Calculated properties

crystal; space group; system; theory; Seebeck coefficient at 600 K (doping 1e+18 per cm³) [μV/K]; Seebeck coefficient at 600 K (doping 1e+19 per cm³) [μV/K]; Seebeck coefficient at 600 K (doping 1e+20 per cm³) [μV/K]; Seebeck coefficient at 600 K (doping 1e+21 per cm³) [μV/K]
La3BiO7; #63; n-type conduction; r2SCAN+SOC; -565; -368; -183; -57